{"formula": "K2Na2Lu3FeO8", "sg": "C2/m", "xc": "r2SCAN+U", "cell volume V (Z = 2) [Å³]": 434.9, "volume per atom [Å³]": 13.59}
{"formula": "Hg2Zn4S3Se3", "sg": "P3m1", "xc": "vdW-DF3-opt2", "cell volume V (Z = 1) [Å³]": 279.8}
{"formula": "CsPtHg3", "sg": "Pm-3m", "xc": "r2SCAN+rVV10", "cell volume V [Å³]": 151.0, "number of atoms in the cell": 5}
{"formula": "RbLi2Br2Cl", "sg": "Imm2", "xc": "vdW-DF-cx", "cell volume V (12 atoms) [Å³]": 316.3, "volume per atom [Å³]": 26.36}
{"formula": "TaMo2", "sg": "P-3m1", "xc": "PBEsol", "cell volume V [Å³]": 47.96, "number of atoms in the cell": 3, "volume per atom [Å³]": 15.99}
{"formula": "CuAl", "sg": "Pnma", "xc": "r2SCAN", "cell volume V (Z = 4) [Å³]": 110.2, "volume per atom [Å³]": 13.77}
{"formula": "BiTiO3", "sg": "Pm-3m", "xc": "PBE", "cell volume V [Å³]": 62.50, "number of atoms in the cell": 5, "volume per atom [Å³]": 12.50}
{"formula": "TlBiTe2", "sg": "R3m", "xc": "HISS", "cell volume V (hexagonal axes) [Å³]": 427.3, "number of formula units Z": 3}
{"formula": "LaPt3Be2", "sg": "P6/mmm", "xc": "r2SCAN", "cell volume V (Z = 1) [Å³]": 93.84}
{"formula": "BeCaO2", "sg": "I-42d", "xc": "PET-OMat-S (machine-learned potential)", "cell volume V [Å³]": 167.1, "number of atoms in the cell": 16, "volume per atom [Å³]": 10.44}
{"formula": "AuPO4", "sg": "I-4", "xc": "MACE-MPA-0 (machine-learned potential)", "cell volume V (Z = 2) [Å³]": 162.1}
{"formula": "CdAt2", "sg": "P4_2/nmc", "xc": "HSE06+D3", "cell volume V (6 atoms) [Å³]": 271.7}
{"formula": "MnB4", "sg": "P2_1/c", "xc": "PBE", "cell volume V (20 atoms) [Å³]": 144.4}
{"formula": "RbCu4Cl5", "sg": "I-4", "xc": "HSE06", "cell volume V (Z = 2) [Å³]": 470.2}
{"formula": "NiCrO4", "sg": "Cmcm", "xc": "PBEsol", "cell volume V (Z = 4) [Å³]": 265.9}
{"formula": "Fe2AlO4", "sg": "Imma", "xc": "r2SCAN+U", "cell volume V (Z = 4) [Å³]": 286.4, "volume per atom [Å³]": 10.23}
{"formula": "antifluorite Li2Se", "sg": "Fm-3m", "xc": "PET-OMAD-S (machine-learned potential)", "cell volume V [Å³]": 210.3, "number of formula units Z": 4}
{"formula": "ScUF8", "sg": "P-4", "xc": "r2SCAN+U", "cell volume V [Å³]": 116.5, "number of atoms in the cell": 10}
{"formula": "HfTe2", "sg": "R-3m", "xc": "LDA", "cell volume V (hexagonal axes) [Å³]": 255.4, "number of formula units Z": 3}
{"formula": "TbThN2F", "sg": "P3m1", "xc": "r2SCAN", "cell volume V [Å³]": 78.40, "number of atoms in the cell": 5, "volume per atom [Å³]": 15.68}
{"formula": "MnSn2Te4", "sg": "R-3m", "xc": "r2SCAN+rVV10", "cell volume V (hexagonal axes) [Å³]": 626.2, "number of atoms in the cell": 21}
{"formula": "GaHfF7", "sg": "Pca21", "xc": "r2SCAN+rVV10", "cell volume V [Å³]": 859.0, "number of formula units Z": 8}
{"formula": "Ta7Ir", "sg": "Pm-3", "xc": "LDA", "cell volume V (Z = 1) [Å³]": 135.3}
{"formula": "La2HAsO2", "sg": "Cmcm", "xc": "r2SCAN+D4", "cell volume V [Å³]": 429.1, "number of formula units Z": 4, "volume per atom [Å³]": 17.88}
{"formula": "InGaTe2", "sg": "I4/mcm", "xc": "PBEsol", "cell volume V (16 atoms) [Å³]": 456.0}
{"formula": "C5H2BrI2N", "sg": "P2_1/c", "xc": "HSE06+D3(BJ)", "cell volume V (Z = 4) [Å³]": 790.9}
{"formula": "CsCl-type AgZn", "xc": "PBE+D3(BJ)", "cell volume V [Å³]": 30.49, "number of atoms in the cell": 2, "volume per atom [Å³]": 15.25}
{"formula": "Sr8Au2In", "sg": "C2/m", "xc": "r2SCAN", "cell volume V [Å³]": 873.0, "number of atoms in the cell": 22}
{"formula": "ZrCo6Ge3Si3", "sg": "P-6m2", "xc": "PBEsol", "cell volume V [Å³]": 159.4, "number of atoms in the cell": 13}
{"formula": "Cs2NaInCl6", "sg": "Fm-3m", "xc": "MACE-MPA-0 (machine-learned potential)", "cell volume V [Å³]": 1242, "number of formula units Z": 4, "volume per atom [Å³]": 31.06}
{"formula": "Al7NAs6", "sg": "R3m", "xc": "PBEsol", "cell volume V (hexagonal axes) [Å³]": 879.9, "number of atoms in the cell": 42}
{"formula": "KBaSrIr", "sg": "P3m1", "xc": "r2SCAN", "cell volume V (Z = 1) [Å³]": 192.6, "volume per atom [Å³]": 48.14}